Calculated properties

When CrSiSe3 (R-3) is calculated with r2SCAN+rVV10, the ⟨q_Bader⟩(Cr) is 1.26 e, the ⟨q_Bader⟩(Si) is 1.63 e and the ⟨q_Bader⟩(Se) is -0.96 e.

We ran DFT (r2SCAN) on tetragonal Rh2CoSc3 (No. 123) and found that its ⟨q_Bader⟩(Sc) is 1.52 e, its ⟨q_Bader⟩(Co) is -1.38 e and its ⟨q_Bader⟩(Rh) is -1.59 e.

We ran r2SCAN+rVV10 on monoclinic CdAuRb2O (No. 11) and found that its ⟨q_Bader⟩(Rb) is 0.78 e, its ⟨q_Bader⟩(Au) is -0.77 e, its ⟨q_Bader⟩(Cd) is 0.51 e and its ⟨q_Bader⟩(O) is -1.31 e.

We ran r2SCAN+rVV10 on Rb4Br3F (P2/c) and found that its ⟨q_Bader⟩(Rb) is 0.84 e, its ⟨q_Bader⟩(Br) is -0.83 e and its ⟨q_Bader⟩(F) is -0.89 e.

We ran r2SCAN+rVV10 on BaAu2Bi2 (P21/m) and found that its ⟨q_Bader⟩(Ba) is 1.34 e, its ⟨q_Bader⟩(Au) is -0.75 e and its ⟨q_Bader⟩(Bi) is 0.08 e.

When tetragonal InRhTi2 (No. 123) is calculated with DFT (r2SCAN), the ⟨q_Bader⟩(Ti) is 1.17 e, the ⟨q_Bader⟩(Rh) is -1.55 e and the ⟨q_Bader⟩(In) is -0.79 e.

We ran DFT (r2SCAN) on rhombohedral Rb2MoI6O18 (No. 148) and found that its ⟨q_Bader⟩(Rb) is 0.90 e, its ⟨q_Bader⟩(Mo) is 2.42 e, its ⟨q_Bader⟩(I) is 2.68 e and its ⟨q_Bader⟩(O) is -1.13 e.

When monoclinic Sn2Zn4La3 (No. 12) is calculated with DFT (r2SCAN), the ⟨q_Bader⟩(La) is 1.45 e, the ⟨q_Bader⟩(Zn) is -0.50 e and the ⟨q_Bader⟩(Sn) is -1.18 e.